DFT results

Na3Sc3MoO8 (C2/m) | r²SCAN+U | volume 12.4 Å³/atom